## SiC in C2/m, -2.4% uniaxial strain along [100]
PBEsol results
frequency of the lowest Γ-point optical mode (negative values denote imaginary frequencies): 210.7 cm^-1

## Hf3N4 in Pnma
PBEsol results
polycrystalline shear modulus in the Voigt-Reuss-Hill approximation: 106.5 GPa
Young's modulus E in the Hill approximation: 275.2 GPa
νH: 0.292
polycrystalline longitudinal sound velocity: 5.541 km/s
polycrystalline transverse sound velocity: 3.004 km/s